DFT results

r2SCAN run on Mg1 N2 Pu1 (space group C2/m, no. 12) finished: effective hole mass parallel to b = 2.1 m0, a-axis hole mass mh,a = 13 m0, hole effective mass mh* normal to the (001) plane = 39 m0
r2SCAN+rVV10 run on Ba1 Ge1 Li2 S1 Se3 (space group Cm, no. 8) finished: hole mass mh at 12 degrees from [101] = 0.68 m0, effective hole mass parallel to b = 0.71 m0, hole mass mh at 7 degrees from [10−1] = 1.7 m0
r2SCAN+rVV10 run on CuSbTe2 (space group Pnma) finished: effective hole mass parallel to b = 0.76 m0, hole eff. mass (c direction) = 1.0 m0, a-axis hole mass mh,a = 1.2 m0
r2SCAN+U run on ZnNiHfO4 (space group Imma) finished: a-axis hole mass mh,a = 0.76 m0, effective hole mass parallel to b = 36 m0